First-principles data

1. Ni$_2$InTaO$_6$ (space group No. 146): HSE06 hybrid DFT magnitude of the largest Ni magnetic moment within atomic spheres 1.70 Bohr magnetons
2. ZnCr$_2$(SeO$_3$)$_4$ (space group No. 7): HSE06 hybrid DFT magnitude of the largest Cr magnetic moment within atomic spheres 2.44 Bohr magnetons
3. CaMgCo2F8 (space group Cmmm): HSE06 hybrid DFT magnitude of the largest Co magnetic moment within atomic spheres 2.65 Bohr magnetons
4. Sr3LaMn2W2O12 (space group P1): HSE06 hybrid DFT magnitude of the largest Mn magnetic moment within atomic spheres 4.17 Bohr magnetons, magnitude of the largest W magnetic moment within atomic spheres 0.38 Bohr magnetons
5. Ba$_2$CaCuMn$_2$F$_{14}$ (space group No. 15): HSE06 hybrid DFT magnitude of the largest Mn magnetic moment within atomic spheres 3.26 Bohr magnetons, magnitude of the largest Cu magnetic moment within atomic spheres 0.82 Bohr magnetons
6. AgNiTc$_2$O$_8$ (space group No. 12): HSE06 hybrid DFT magnitude of the largest Ni magnetic moment within atomic spheres 1.66 Bohr magnetons, magnitude of the largest Tc magnetic moment within atomic spheres 0.21 Bohr magnetons
7. Co$_3$Mn$_3$V$_2$O$_{16}$ (space group No. 1): HSE06 hybrid DFT magnitude of the largest Mn magnetic moment within atomic spheres 2.64 Bohr magnetons, magnitude of the largest Co magnetic moment within atomic spheres 1.12 Bohr magnetons, magnitude of the largest O magnetic moment within atomic spheres 0.13 Bohr magnetons
8. KHgCrCl$_6$ (space group No. 163): HSE06 hybrid DFT magnitude of the largest Cr magnetic moment within atomic spheres 2.77 Bohr magnetons